Formula & Space group & Method & Result \\
\hline
GePtS3 & C2/m, monoclinic & r2SCAN+rVV10 shifted to the HSE06 gap & calculated optical absorption onset relative to E_g 0.44 eV; photon energy hν at the 10 per micron onset of direct absorption 3.14 eV; α_direct at λ = 589 nm 0.061 per μm; ideal solar cell efficiency for a 0.5 μm thick absorber with direct absorption only 11.4 % \\
Be8Cd15O24Ru & P1, triclinic & r2SCAN & net spin moment 0.00 μB per atom \\